According to r2SCAN, rhombohedral MgHf₃Co₄ [R3̄m] has an interband ε2 at 0.5 eV of 45, an interband ε2 at 0.75 eV of 14, an interband ε2 at 1 eV of 13, an interband ε2 at 1.25 eV of 13, an interband ε2 at 1.5 eV of 12 and an interband ε2 at 2 eV of 18.
According to r2SCAN, orthorhombic LaY₃B₂₄ [Pmmm] has an interband ε2 at 0.5 eV of 13, an interband ε2 at 0.75 eV of 3.6, an interband ε2 at 1 eV of 1.7, an interband ε2 at 1.25 eV of 1.2, an interband ε2 at 1.5 eV of 0.86 and an interband ε2 at 2 eV of 0.83.
According to r2SCAN, perovskite-type GdRh₃B has an interband ε2 at 0.5 eV of 17, an interband ε2 at 0.75 eV of 16, an interband ε2 at 1 eV of 13, an interband ε2 at 1.25 eV of 16, an interband ε2 at 1.5 eV of 15 and an interband ε2 at 2 eV of 30.
At the r2SCAN level, monoclinic Mg₂Rh₂In₃ [C2/m] shows an interband ε2 at 0.5 eV of 55, an interband ε2 at 0.75 eV of 35, an interband ε2 at 1 eV of 28, an interband ε2 at 1.25 eV of 21, an interband ε2 at 1.5 eV of 19 and an interband ε2 at 2 eV of 17.
According to r2SCAN, La3Zn2In3 [Cmcm] has an interband ε2 at 3 eV of 11 and an interband ε2 at 5 eV of 6.6.
At the r2SCAN level, monoclinic Hf₂IrPd [C2/m] shows an interband ε2 at 3 eV of 13 and an interband ε2 at 5 eV of 13.
According to r2SCAN, tetragonal Hf₂Pd₉Zn [P4/mmm] has an interband ε2 at 0.5 eV of 27, an interband ε2 at 0.75 eV of 24, an interband ε2 at 1 eV of 11, an interband ε2 at 1.25 eV of 10, an interband ε2 at 1.5 eV of 15 and an interband ε2 at 2 eV of 34.
At the r2SCAN level, monoclinic La₂IrPd [P2₁/m] shows an interband ε2 at 3 eV of 14 and an interband ε2 at 5 eV of 9.2.
At the r2SCAN level, tetragonal Cu₂Ge [I4/mmm] shows an interband ε2 at 3 eV of 14 and an interband ε2 at 5 eV of 8.6.
According to r2SCAN, tetragonal SrAuZn₂In [I4mm] has an interband ε2 at 3 eV of 6.7 and an interband ε2 at 5 eV of 4.4.
At the r2SCAN level, tetragonal CaIrGa₅ [P4/mmm] shows an interband ε2 at 0.5 eV of 29, an interband ε2 at 0.75 eV of 33, an interband ε2 at 1 eV of 31, an interband ε2 at 1.25 eV of 35, an interband ε2 at 1.5 eV of 35 and an interband ε2 at 2 eV of 26.
At the r2SCAN level, cubic Pd₂₁Sn₂P₆ [Fm3̄m] shows an interband ε2 at 3 eV of 11 and an interband ε2 at 5 eV of 7.8.
According to r2SCAN, tetragonal YRhAu₂ [I4/mmm] has an interband ε2 at 3 eV of 15 and an interband ε2 at 5 eV of 8.6.
According to r2SCAN, monoclinic La₄CuGa [P2₁/m] has an interband ε2 at 0.5 eV of 80, an interband ε2 at 0.75 eV of 57, an interband ε2 at 1 eV of 49, an interband ε2 at 1.25 eV of 43, an interband ε2 at 1.5 eV of 35 and an interband ε2 at 2 eV of 24.
According to r2SCAN, orthorhombic Ca₂Zn₃Ge [Fmmm] has an interband ε2 at 0.5 eV of 31, an interband ε2 at 0.75 eV of 43, an interband ε2 at 1 eV of 37, an interband ε2 at 1.25 eV of 30, an interband ε2 at 1.5 eV of 25 and an interband ε2 at 2 eV of 19.
At the r2SCAN level, rhombohedral Ag₂Ga₁₃ [R3̄m] shows an interband ε2 at 0.5 eV of 107, an interband ε2 at 0.75 eV of 81, an interband ε2 at 1 eV of 63, an interband ε2 at 1.25 eV of 50, an interband ε2 at 1.5 eV of 45 and an interband ε2 at 2 eV of 38.